Simulation summary

crystal	space group	theory	result
monoclinic Ge3Si5	Cm, No. 8	PET-OMat-S (machine-learned potential)	volume of the unit cell 360.4 Å³; number of atoms in the cell 16
monoclinic Sr3CaN2I2	Cm, No. 8	r2SCAN+rVV10	volume of the unit cell 409.1 Å³; number of atoms in the cell 16
hexagonal LaSb	P63/mmc, No. 194	PET-OMat-S (machine-learned potential)	volume of the unit cell 173.6 Å³; number of atoms in the cell 4
orthorhombic NiCo3B2	Fmm2, No. 42	MACE-MPA-0 (machine-learned potential)	volume of the unit cell (Z = 4) 208.4 Å³
OsSb2O6	C2/c	HSE06	volume of the unit cell (Z = 8) 920.2 Å³
TaRu2Ag	I-4m2	r2SCAN	volume of the unit cell 121.5 Å³; number of atoms in the cell 8; volume per atom 15.18 Å³
tetragonal Bi2OSe2	P4/nmm, No. 129	HSE06+D3	volume of the unit cell 228.5 Å³; number of atoms in the cell 10
orthorhombic Pb2HfTiO6	Pmm2, No. 25	SevenNet-0 (machine-learned potential)	volume of the unit cell 139.7 Å³; number of atoms in the cell 10
triclinic C4H10Se	P1, No. 1	rVV10	volume of the unit cell 277.5 Å³; number of atoms in the cell 30
tetragonal PbCdTe2	P4/mmm, No. 123	PBEsol	volume of the unit cell (Z = 1) 120.8 Å³
orthorhombic HfSnGe2O8	Cmmm, No. 65	SevenNet-0 (machine-learned potential)	volume of the unit cell (Z = 2) 268.0 Å³
trigonal TaC	P3m1, No. 156	PBEsol	volume of the unit cell (Z = 10) 274.5 Å³; volume per atom 13.72 Å³